First-principles data

Crystal & Theory & Shortest interatomic distance across the interface [angstrom] & Interface dipole potential [eV] \\
\hline
film of orthorhombic Y$_3$Ge$_4$(001) on orthorhombic InPO$_4$(011) & r²SCAN+rVV10 & 2.16 & -2.55 \\